First-principles data

NiRuZnZr (space group Pmmm) / r²SCAN / electric field gradient V_zz at Zr -2.34 ×10²¹ V/m² / asymmetry parameter of the electric field gradient at Zr 0.68 / Zr quadrupolar coupling magnitude 9.95 MHz / max. NQR freq. (Zr) 2.78 MHz / electric field gradient V_zz at Ni 3.00 ×10²¹ V/m² / asymmetry parameter of the electric field gradient at Ni 0.80
hexagonal BaZrSe3 (space group P63/mmc) / r²SCAN+rVV10 / electric field gradient V_zz at Ba 5.28 ×10²¹ V/m² / asymmetry parameter of the electric field gradient at Ba 0.00 / Ba quadrupolar coupling magnitude 30.1 MHz / max. NQR freq. (Ba) 15.1 MHz / electric field gradient V_zz at Zr -5.48 ×10²¹ V/m² / asymmetry parameter of the electric field gradient at Zr 0.00
YPdPtIn (space group P-6m2) / r²SCAN / electric field gradient V_zz at Pd -4.05 ×10²¹ V/m² / asymmetry parameter of the electric field gradient at Pd 0.00 / Pd quadrupolar coupling magnitude 64.7 MHz / max. NQR freq. (Pd) 19.4 MHz / electric field gradient V_zz at In 17.3 ×10²¹ V/m² / asymmetry parameter of the electric field gradient at In 0.00
B2Ni2Zr (space group I4/mmm) / r²SCAN / electric field gradient V_zz at Zr 0.47 ×10²¹ V/m² / asymmetry parameter of the electric field gradient at Zr 0.00 / Zr quadrupolar coupling magnitude 2.00 MHz / max. NQR freq. (Zr) 0.601 MHz / electric field gradient V_zz at Ni 0.20 ×10²¹ V/m² / asymmetry parameter of the electric field gradient at Ni 0.00
Al2HfMgPt2 (space group P-3m1) / r²SCAN / electric field gradient V_zz at Al 4.37 ×10²¹ V/m² / asymmetry parameter of the electric field gradient at Al 0.00 / Al quadrupolar coupling magnitude 15.5 MHz / max. NQR freq. (Al) 4.64 MHz
K5P3Si (space group Pnma) / r²SCAN+rVV10 / electric field gradient V_zz at Si 6.13 ×10²¹ V/m² / asymmetry parameter of the electric field gradient at Si 0.04
BiFeY4 (space group C2/c) / r²SCAN / electric field gradient V_zz at Fe 1.64 ×10²¹ V/m² / asymmetry parameter of the electric field gradient at Fe 0.11 / electric field gradient V_zz at Bi 27.4 ×10²¹ V/m² / asymmetry parameter of the electric field gradient at Bi 0.24 / Bi quadrupolar coupling magnitude 280 MHz / max. NQR freq. (Bi) 46.4 MHz
CrN (space group P-6m2) / r²SCAN / electric field gradient V_zz at Cr 1.93 ×10²¹ V/m² / asymmetry parameter of the electric field gradient at Cr 0.84 / Cr quadrupolar coupling magnitude 7.01 MHz / max. NQR freq. (Cr) 3.90 MHz / electric field gradient V_zz at N 0.17 ×10²¹ V/m² / asymmetry parameter of the electric field gradient at N 0.91
MgO6OsSr (space group P312) / r²SCAN / electric field gradient V_zz at Sr -1.99 ×10²¹ V/m² / asymmetry parameter of the electric field gradient at Sr 0.00 / Sr quadrupolar coupling magnitude 14.7 MHz / max. NQR freq. (Sr) 2.45 MHz / electric field gradient V_zz at Mg 0.094 ×10²¹ V/m² / asymmetry parameter of the electric field gradient at Mg 0.00
GeNiS3 (space group Amm2) / r²SCAN+rVV10 / electric field gradient V_zz at Ni -15.1 ×10²¹ V/m² / asymmetry parameter of the electric field gradient at Ni 0.02 / Ni quadrupolar coupling magnitude 59.0 MHz / max. NQR freq. (Ni) 29.5 MHz / electric field gradient V_zz at Ge -1.45 ×10²¹ V/m² / asymmetry parameter of the electric field gradient at Ge 0.61
F14Sr4Zn3 (space group P-62m) / r²SCAN / electric field gradient V_zz at Zn 5.72 ×10²¹ V/m² / asymmetry parameter of the electric field gradient at Zn 0.31 / Zn quadrupolar coupling magnitude 16.9 MHz / max. NQR freq. (Zn) 4.97 MHz
CsNiNpSe3 (space group P21/m) / r²SCAN+rVV10 / electric field gradient V_zz at Cs -7.06 ×10²¹ V/m² / asymmetry parameter of the electric field gradient at Cs 0.62 / Cs quadrupolar coupling magnitude 0.586 MHz / max. NQR freq. (Cs) 0.120 MHz / electric field gradient V_zz at Ni 4.02 ×10²¹ V/m² / asymmetry parameter of the electric field gradient at Ni 0.96
CsRb2ThI8 (space group P2/m) / r²SCAN+rVV10 / electric field gradient V_zz at Cs -1.30 ×10²¹ V/m² / asymmetry parameter of the electric field gradient at Cs 0.21 / Cs quadrupolar coupling magnitude 0.108 MHz / max. NQR freq. (Cs) 0.023 MHz / electric field gradient V_zz at Rb -2.59 ×10²¹ V/m² / asymmetry parameter of the electric field gradient at Rb 0.54
Ag2BaGeS2Se2 (space group C2) / r²SCAN+rVV10 / electric field gradient V_zz at S 12.6 ×10²¹ V/m² / asymmetry parameter of the electric field gradient at S 0.66 / S quadrupolar coupling magnitude 21.2 MHz / max. NQR freq. (S) 11.4 MHz
Ga3Mg3Zn (space group C2/m) / r²SCAN / electric field gradient V_zz at Zn 3.65 ×10²¹ V/m² / asymmetry parameter of the electric field gradient at Zn 0.30 / Zn quadrupolar coupling magnitude 10.8 MHz / max. NQR freq. (Zn) 3.17 MHz
Al2O9Sr3W (space group P-3m1) / r²SCAN / electric field gradient V_zz at Al 0.61 ×10²¹ V/m² / asymmetry parameter of the electric field gradient at Al 0.00 / Al quadrupolar coupling magnitude 2.16 MHz / max. NQR freq. (Al) 0.647 MHz / electric field gradient V_zz at W 0.59 ×10²¹ V/m² / asymmetry parameter of the electric field gradient at W 0.00